GeMn3S7 (P1) by r2SCAN+rVV10 -> G 18.0 GPa, Young's modulus E 45.1 GPa, Poisson ratio (ν) 0.25, volumetric mass density 3.38 g/cm³, hydrostatic bulk modulus 22.9 GPa, universal anisotropy index A^U 6.3
SbGaPAs (R3m) by WC -> DOS within ~0.2 eV of E_F 0.104 states/eV per atom
FeHfNi4 (F-43m) by r2SCAN -> average volume per atom 12.4 Å³/atom
Co2La2Zn (C2/c) by r2SCAN -> net spin moment 0.00 Bohr magnetons per atom